r2SCAN meta-GGA gives monoclinic Co1 Ga3 Zr2 (Cm) a shortest Co–Ga bond length of 2.38 Å, a nearest-neighbour Ga–Ga distance of 2.49 Å, a shortest Zr–Co bond length of 2.84 Å and a shortest Zr–Ga bond length of 2.85 Å.
r2SCAN meta-GGA predicts that tetragonal Ba1 Bi2 O1 Sr3 (I4mm) has a refractive index n$_{⊥}$ for polarisation normal to c of 2.914 and a refractive index for polarisation parallel to the c-axis of 2.783.
HSE06 hybrid DFT predicts that rhombohedral Ag1 F6 Re1 (R$\bar{3}$) has a theoretical energy gap of 1.7 eV.
r2SCAN meta-GGA predicts that RbCr3S5 (C2/m) has a root-mean-square displacement of Rb along one axis at 0 K of 0.051 Å, a root-mean-square displacement of Cr along one axis at 0 K of 0.042 Å and a root-mean-square displacement of S along one axis at 0 K of 0.048 Å.
r2SCAN meta-GGA predicts that a (010) slab of orthorhombic As1 V1 (Cmcm) (top layer As, then 2 V) has an E$_{surf}$ of 1.3 J m-2.
r2SCAN meta-GGA gives tetragonal Fe4 Pd5 Pt1 (P4/mmm) a site-projected magnetic moment of Pt of 0.13 Bohr magnetons.
r2SCAN+U gives trigonal As1 Co1 O6 V1 (P$\bar{3}$1c) an EFG tensor eigenvalue V$_{zz}$ for Co of 8.53 ×10²¹ V/m², an EFG asymmetry parameter η at the Co site of 0.00, an abs(C$_{Q}$) for Co of 86.6 MHz, a max. NQR freq. (Co) of 18.6 MHz, an EFG tensor eigenvalue V$_{zz}$ for V of 2.68 ×10²¹ V/m² and an EFG asymmetry parameter η at the V site of 0.00.
r2SCAN meta-GGA gives Y3SnN (Pm-3m) a PDOS(E$_{F}$) of yttrium 4d orbitals per eV per atom of Y of 0.77, a PDOS(E$_{F}$) of tin 5s orbitals per eV per atom of Sn of 0.019, a PDOS(E$_{F}$) of tin 5p orbitals per eV per atom of Sn of 0.15 and a PDOS(E$_{F}$) of nitrogen 2p orbitals per eV per atom of N of 0.060.
r2SCAN+D3(BJ) gives trigonal Pt1 S1 Se3 Zr1 (P3m1) (+2.25% biaxial strain parallel to (0001), zero out-of-plane strain) a wavenumber of the lowest-lying optical phonon at the Brillouin zone centre (negative if imaginary) of 24.00 cm-1.
r2SCAN with spin–orbit coupling gives conduction electrons in orthorhombic Ca2 Sb2 Zn1 (Cmc2$_{1}$) (remark: The undoped crystal's own electrons and holes change the coefficient by 10 μV/K or more up to 10¹⁸ per cm³ at 600 K and up to 10¹⁹ at 900 K, and the second set's often at heavier doping and lower temperature too. Those values hang on the gap, and on giving electrons and holes the same relaxation time. r2SCAN usually makes a gap too narrow. HSE06 gives these bands a gap of 0.49 eV) a highest power factor normalised by the relaxation time at room temperature of 4.1 ×10¹⁰ W/(m K² s), a highest power factor normalised by the relaxation time at 600 K of 11 ×10¹⁰ W/(m K² s) and a highest power factor normalised by the relaxation time at 900 K of 20 ×10¹⁰ W/(m K² s).
r2SCAN meta-GGA predicts that tetragonal Ca1 Fe1 N1 (P4$_{2}$/mmc) has a formation enthalpy of -0.7 eV/atom.
r2SCAN meta-GGA predicts that monoclinic C2 Nb2 Ti1 (C2/c) has an absorptive part ε$_{2}$ of the interband dielectric function averaged from 800 to 2500 nm of 30.
r2SCAN meta-GGA predicts that tetragonal Al1 Cu1 P4 Si2 (P$\bar{4}$2m) has a shear modulus G of 61 GPa and a Young's modulus of 153 GPa.
SG4 predicts that monoclinic Cd2 Se3 Te1 Zn2 (Pm) has a formation enthalpy of -0.5 eV/atom.
r2SCAN+rVV10 gives rhombohedral P2 Sb1 Sn4 (R$\bar{3}$m) an average Sn Bader charge of 0.59 e, an average Sb Bader charge of -0.52 e and an average P Bader charge of -0.92 e.
r2SCAN meta-GGA predicts that tetragonal Ag1 Al1 Te4 Zn2 (I$\bar{4}$2m) (remark: signs depend on the cell's orientation) has a second-harmonic generation coefficient d14 of -53.6 pm/V.